MnRhCoSi in F-43m (-3% biaxial strain in the (001) plane, other dimensions held) was studied in PBEsol, where its orbital magnetic moment of the most magnetic element equals 0.019 μB, its energy relative to the unstrained structure equals 37.91 meV per atom and its average in-plane stress (tensile positive) equals -17.94 GPa.
Within PBEsol, tetragonal ZnPt4Fe in P4/mmm is found to have an orbital magnetic moment of the most magnetic element of 0.060 μB, a ν (Hill average) of 0.337, a longitudinal wave speed cL in a polycrystal of 4.494 km s⁻¹, a polycrystalline shear wave velocity of 2.228 km s⁻¹ and a Debye temperature from elastic constants of 307.9 K.